DFT results

r²SCAN run on tetragonal CaCu2La2 [P4/mbm, #127] finished: mean net atomic charge of Ca from Bader analysis = 0.91 e, mean net atomic charge of La from Bader analysis = 1.00 e, mean net atomic charge of Cu from Bader analysis = -1.45 e
r²SCAN run on tetragonal B2Ru5Ta2Zn [P4/mbm, #127] finished: mean net atomic charge of Ta from Bader analysis = 1.48 e, mean net atomic charge of Ru from Bader analysis = -0.53 e, mean net atomic charge of Zn from Bader analysis = 0.22 e, mean net atomic charge of B from Bader analysis = -0.26 e
r²SCAN run on trigonal Na4O12Zr5 [P-3m1, #164] finished: mean net atomic charge of Na from Bader analysis = 0.90 e, mean net atomic charge of Zr from Bader analysis = 2.63 e, mean net atomic charge of O from Bader analysis = -1.39 e
r²SCAN run on tetragonal CoNiTa4 [I422, #97] finished: mean net atomic charge of Ta from Bader analysis = 0.65 e, mean net atomic charge of Co from Bader analysis = -1.27 e, mean net atomic charge of Ni from Bader analysis = -1.32 e
r2SCAN+rVV10 run on trigonal LiSe6Ti3 [P-3m1, #164] finished: mean net atomic charge of Li from Bader analysis = 0.89 e, mean net atomic charge of Ti from Bader analysis = 1.68 e, mean net atomic charge of Se from Bader analysis = -0.99 e
r²SCAN run on tetragonal AgCaF4 [I41/a, #88] finished: mean net atomic charge of Ag from Bader analysis = 1.24 e, mean net atomic charge of Ca from Bader analysis = 1.70 e, mean net atomic charge of F from Bader analysis = -0.74 e
r2SCAN+rVV10 run on monoclinic S6Sn2Tl3U [C2/m, #12] finished: mean net atomic charge of Tl from Bader analysis = 0.60 e, mean net atomic charge of U from Bader analysis = 2.11 e, mean net atomic charge of Sn from Bader analysis = 1.11 e, mean net atomic charge of S from Bader analysis = -1.02 e
r²SCAN run on tetragonal NbNi2V [P4/mmm, #123] finished: mean net atomic charge of Nb from Bader analysis = 0.76 e, mean net atomic charge of V from Bader analysis = 0.78 e, mean net atomic charge of Ni from Bader analysis = -0.77 e
r²SCAN run on orthorhombic Pt5Rh6Ru [Immm, #71] finished: mean net atomic charge of Ru from Bader analysis = 0.37 e, mean net atomic charge of Rh from Bader analysis = 0.14 e, mean net atomic charge of Pt from Bader analysis = -0.24 e
r²SCAN run on TiFe4Ga3 [Pmmm] finished: mean net atomic charge of Ti from Bader analysis = 1.24 e, mean net atomic charge of Fe from Bader analysis = -0.10 e, mean net atomic charge of Ga from Bader analysis = -0.28 e
r²SCAN run on cubic Ba2H6V [Fm-3m, #225] finished: mean net atomic charge of Ba from Bader analysis = 1.44 e, mean net atomic charge of V from Bader analysis = 1.15 e, mean net atomic charge of H from Bader analysis = -0.67 e
r2SCAN+rVV10 run on rhombohedral AuIr3La8Te4 [R-3m, #166] finished: mean net atomic charge of La from Bader analysis = 1.53 e, mean net atomic charge of Ir from Bader analysis = -1.88 e, mean net atomic charge of Au from Bader analysis = -1.48 e, mean net atomic charge of Te from Bader analysis = -1.27 e